First-principles data

MgSn₂O₃ in #12 | r²SCAN | conventional cell volume: 410.7 Å³ | number of atoms in the cell: 24